Calculated properties

- hexagonal Pd2Ge: r²SCAN degree of cancellation of the positive thermal expansivity contribution by negative-γ phonon modes at T = 300 K (r2SCAN meta-GGA) 0.00 %, r2SCAN full-QHA average linear CTE at 300 K 16.0 ppm/K
- rankinite (tricalcium disilicate): r²SCAN degree of cancellation of the positive thermal expansivity contribution by negative-γ phonon modes at T = 300 K (r2SCAN meta-GGA) 0.00 %, r2SCAN full-QHA average linear CTE at 300 K 11.4 ppm/K, product of the modulus of elasticity E and the squared mean coefficient of linear thermal expansion at 300 K from r²SCAN 14.3 J/(m³ K²)